First-principles data

UMnPb2O6 (C2/m) by HSE06 -> calculated min. direct gap 2.26 eV, calculated fundamental gap including spin–orbit effects 2.08 eV
Rb2CrSnBr6 (I4/mmm) by HSE06 -> calculated min. direct gap 0.77 eV
ZrP2Se6 (R3) by HSE06 -> calculated min. direct gap 2.32 eV, calculated fundamental gap including spin–orbit effects 2.22 eV
Th2Se5 (Pbcn), on the r2SCAN structure by HISS -> calculated min. direct gap 1.62 eV
SrLiSb (Pnma) by HSE06+D3 -> calculated min. direct gap 1.05 eV, calculated fundamental gap including spin–orbit effects 0.88 eV, mass density 4.73 g/cm^3, formation energy with respect to competing phases -106 meV atom⁻¹
CoCr2Ti3P6O24 (P1) by HSE06 -> calculated min. direct gap 1.86 eV
BeZnSe2 (I-42d) by HSE06 -> calculated min. direct gap 3.61 eV
InBiBa2Se5 (Cmc21) by HSE06 -> calculated min. direct gap 2.16 eV